{"formula": "Pt2 Rh1 Si2 Y1", "sg": "P3̄m1", "xc": "r2SCAN", "imaginary part of the interband dielectric function at 3 eV": 11, "imaginary part of the interband dielectric function at 5 eV": 8.1}
{"formula": "Pnma Nb2C(100) on Fd-3m YNi2(100)", "xc": "r²SCAN+rVV10", "W_sep [J m-2]": 3.83, "shortest interatomic distance across the interface [angstrom]": 2.44, "ΔΦ (Nb₂C relative to YNi₂) [eV]": 0.706}
{"formula": "Ge1 Mn1", "sg": "P6/mmm", "case": "ferromagnetically ordered", "xc": "r2SCAN", "volume per atom [Å3/atom]": 15}
{"formula": "Cr1 Fr1 Se2", "sg": "R3m", "case": "(112̄0) slab, thickness t = 5.8 Å", "xc": "PBEsol", "net magnetization [μ_B/atom]": 0.8}
{"formula": "BiAs3S6", "sg": "P21/m", "case": "electrons", "xc": "HSE06 with spin–orbit coupling", "Seebeck coefficient (1e+18 cm⁻³ doping, 900 K) [uV/K]": -608, "Seebeck coefficient (1e+19 cm⁻³ doping, 900 K) [uV/K]": -415, "Seebeck coefficient (1e+20 cm⁻³ doping, 900 K) [uV/K]": -222, "Seebeck coefficient (1e+21 cm⁻³ doping, 900 K) [uV/K]": -77}
{"formula": "Hg3 O7 S2", "sg": "C2/c", "xc": "HSE06", "calculated smallest direct gap [eV]": 3.03, "calculated SOC-corrected band gap [eV]": 3.08}
{"formula": "CeMnNi4", "sg": "F-43m", "xc": "r²SCAN with spin–orbit coupling", "m_L(Ce) with spins along the a direction [Bohr magnetons]": -0.148, "m_L(Ni) with spins along the a direction [Bohr magnetons]": 0.027}
{"formula": "As2 Cu1 La3 Te2", "sg": "Fdd2", "case": "(131) slab", "xc": "r2SCAN", "surface energy γ [J m-2]": 0.8}
{"formula": "C₁₅H₁₄O₂", "sg": "P1̄", "xc": "r²SCAN with spin–orbit coupling", "valence-band spin-splitting energy [meV]": 0.00, "spin-splitting coefficient α_VB [eV Å]": 0.00, "conduction-band spin splitting Δ_c [meV]": 0.00, "CB spin-splitting coefficient α [eV Å]": 0.00}
{"formula": "zircon-type BiVO₄", "case": "(001) in-plane biaxial strain of -0.8%", "xc": "HSE06", "calculated electronic band gap [eV]": 3.7}
{"formula": "Au1 Mn1 Sb2", "sg": "Pm", "case": "121Sb Mössbauer parameters", "xc": "r2SCAN", "average isomer shift relative to InSb [mm/s]": -1.82}
{"formula": "At2 Br2 Pt1", "sg": "Cmmm", "xc": "r²SCAN+rVV10", "minimum Pt–Br interatomic distance [angstrom]": 2.49, "minimum Pt–At interatomic distance [angstrom]": 2.77}
{"formula": "La2ScRh4Si3", "sg": "P-4m2", "xc": "r2SCAN", "product of resistivity and electron mean free path along the least favourable axis [×10⁻¹⁶ Ω m²]": 26.1}
{"formula": "Ag1 La2 Pt3 Sn4", "sg": "P4̄m2", "xc": "r2SCAN", "reflectance at 450 nm [%]": 39, "reflectance at 550 nm [%]": 50, "reflectance at 633 nm [%]": 49, "reflectance at 650 nm [%]": 48}
{"formula": "As2 Pd8 Pt1", "sg": "C2/m", "xc": "r2SCAN", "unscreened Drude plasma energy [eV]": 3.43, "lowest principal unscreened plasma frequency [eV]": 2.97, "quasi-static Q_LSPR (−ε_1/ε_2) at 633 nm": 0.39, "α_s (opaque sample) [%]": 35, "fraction of daylight transmitted by a 10-nm-thick film [%]": 24, "width of the hyperbolic region [eV]": 0.00}
{"formula": "Ba4SiGe3", "sg": "Cm", "case": "-1.6% uniaxial strain along [010]", "xc": "HSE06", "volume per atom [Å3/atom]": 32}
{"formula": "Hf1 N2 Sc2", "sg": "Immm", "xc": "MACE-MPA-0 (machine-learned potential)", "lowest zone-centre optic mode frequency (negative when imaginary) [cm⁻¹]": 138.9}
{"formula": "As2 Ba1 Ga2 O7", "sg": "R32", "xc": "r2SCAN", "electron effective mass [m_0]": 1.90}
{"formula": "Pd1 Rh2 Y4", "sg": "I4̄2d", "xc": "r2SCAN", "Y 4d partial density of states at the Fermi level per eV per Y atom": 0.33, "Rh 4d partial density of states at the Fermi level per eV per Rh atom": 0.12, "Pd 4d partial density of states at the Fermi level per eV per Pd atom": 0.063}
{"formula": "Mg1 Sn5", "sg": "P6̄2m", "xc": "optB88-vdW", "calculated electronic band gap [eV]": 0.0}
{"formula": "F15 La1 Zr3", "sg": "R3m", "case": "holes", "xc": "HSE06 with spin–orbit coupling", "remark": "The holes are so heavy that they may hop rather than move in bands, which the calculation assumes", "maximum S²σ/τ at room temperature [×10¹⁰ W/(m K² s)]": 2.7, "maximum S²σ/τ at 600 K [×10¹⁰ W/(m K² s)]": 2.9, "maximum S²σ/τ at 900 K [×10¹⁰ W/(m K² s)]": 2.8}
{"formula": "Ba3 Na1 Nb1 O6", "sg": "R3̄c", "xc": "r2SCAN", "mean force-constant self-term for Na [N/m]": 62, "mean force-constant self-term for Ba [N/m]": 109, "mean force-constant self-term for Nb [N/m]": 413, "mean force-constant self-term for O [N/m]": 133}
{"formula": "Cl1 I1 Pu1", "sg": "P3m1", "xc": "r²SCAN+rVV10", "Pu-projected spin moment magnitude from a calculation with spin-orbit coupling [Bohr magnetons]": 5.04, "total m_s (with SOC) [μB per formula unit]": 5.86}
{"formula": "cubic In₂O₃", "case": "indium-site hafnium neighboring indium-site magnesium", "xc": "r2SCAN", "E(0/+1) - E_VBM [eV]": -0.06}
{"formula": "As1 Be1 P1 Sn1", "sg": "Cc", "xc": "r²SCAN with spin–orbit coupling", "remark": "The undoped crystal's own electrons and holes change the coefficient by 10 μV/K or more up to 10¹⁸ per cm³ at 900 K, and the second set's often at heavier doping and lower temperature too. Those values hang on the gap, and on giving electrons and holes the same relaxation time. r2SCAN usually makes a gap too narrow. HSE06 gives these bands a gap of 1.34 eV", "electrical conductivity per relaxation time σ/τ of the undoped material in its most conductive direction at 600 K [×10¹⁸ per Ω m s]": 0.00071, "electrical conductivity per relaxation time σ/τ of the undoped material in its most conductive direction at 900 K [×10¹⁸ per Ω m s]": 0.030, "σ_2/τ (undoped, 600 K) [×10¹⁸ per Ω m s]": 0.00047, "σ_2/τ (undoped, 900 K) [×10¹⁸ per Ω m s]": 0.022, "undoped σ/τ along the least conducting axis at 600 K [×10¹⁸ per Ω m s]": 0.00020, "undoped σ/τ along the least conducting axis at 900 K [×10¹⁸ per Ω m s]": 0.0098}
{"formula": "Pd1 Pt3 Zn1", "sg": "P2₁/m", "xc": "r2SCAN", "real part of the relative permittivity at 633 nm": -12, "ε_2 at 633 nm": 23}
{"formula": "Ga4 Pd1 Ru1 Sc2", "sg": "Amm2", "xc": "r2SCAN", "unscreened Drude plasma energy [eV]": 3.95, "lowest principal unscreened plasma frequency [eV]": 3.26, "lowest plasmon energy [eV]": 14.63, "quasi-static Q_LSPR (−ε_1/ε_2) at 633 nm": 0.06, "α_s (opaque sample) [%]": 42, "fraction of daylight transmitted by a 10-nm-thick film [%]": 29}
{"formula": "F4 Sn1 Sr1", "sg": "P4/mmm", "xc": "r2SCAN", "minimum Sr–F interatomic distance [angstrom]": 2.51, "minimum Sn–F interatomic distance [angstrom]": 2.52}
{"formula": "C2 Nb4 Ni1 S4", "sg": "P2/m", "xc": "r2SCAN", "46 component of the elastic stiffness tensor in Voigt notation [GPa]": -15.5}
{"formula": "Pt3 Si2 Zr1", "sg": "P6/mmm", "case": "lattice parameters set to ZrCo₃Si₂ values", "xc": "PBEsol", "lowest zone-centre optic mode frequency (negative when imaginary) [cm⁻¹]": -82.72}
{"formula": "Ba2 Sb1 Se5 Sn1", "sg": "Cmc2₁", "xc": "r²SCAN+rVV10", "N(E_F) with SOC [per eV per atom]": 0.17}
{"formula": "O3 Rb3 Tc1", "sg": "Cmcm", "xc": "r2SCAN", "mean Tc spin magnetic moment including the spin polarization it induces [Bohr magnetons]": 2}